Task: estimate the r2SCAN with HSE06 band edges result for Cl at the O position (ClO) in M-type LuO₄Ta (site (0.16, 0.29, 0.66), multiplicity 8, Wyckoff letter f) (remark: further charges may be stable).
Answer: ZPL energy for hole capture by the 0 charge state 4.23 eV, Franck-Condon shift dFC for capture of a hole by a center of charge 0 1.05 eV, mean energy of the phonons coupled to hole capture by a centre of charge 0 64 meV, lower bound on the HR factor for hole capture at charge 0 16.4, classical barrier height Eb for nonradiative h⁺ capture at q = 0 2.41 eV and luminescence peak if a centre of charge 0 captures a hole radiatively 3.18 eV

Q: What does DD-RSH-CAM give for Rh on Si's site in α-Si3N4 in P31c (site 6c at 0.08 0.51 0)?
A: The 0–0 transition energy for electron capture starting from charge state 0 is 4.30 eV, the lattice reorganization energy λ (e⁻ capture, initial q = 0) is 0.83 eV, the average phonon energy for electron capture in charge state 0 is 106 meV, the lower bound on the Huang–Rhys factor S for electron capture in charge state 0 is 7.8, the classical CC-diagram barrier to nonradiative electron trapping by a defect of charge 0 is 3.64 eV and the luminescence band maximum for radiative capture of an electron by the defect with charge 0 is 3.47 eV.

Q: What does r2SCAN with HSE06 band edges give for Al at the Ge position (AlGe) in BaGe₄O₉ in P321, trigonal (Wyckoff position 1a (0, 0, 0))?
A: The 0–0 transition energy for electron capture starting from charge state 0 is 3.49 eV, the lattice reorganization energy λ (e⁻ capture, initial q = 0) is 1.30 eV, the average phonon energy for electron capture in charge state 0 is 58 meV, the lower bound on the Huang–Rhys factor S for electron capture in charge state 0 is 22.2, the classical CC-diagram barrier to nonradiative electron trapping by a defect of charge 0 is 0.93 eV and the luminescence band maximum for radiative capture of an electron by the defect with charge 0 is 2.19 eV.

Task: estimate the r2SCAN with HSE06 band edges result for a F vacancy (VF) in rhombohedral FOY (remark: further charges may be stable).
Answer: ZPL energy for hole capture by the 0 charge state 5.16 eV